Task: estimate the r2SCAN+rVV10 result for HgIn₆Te₄ (P-1).
Answer: shear modulus 12 GPa and Young's modulus 32 GPa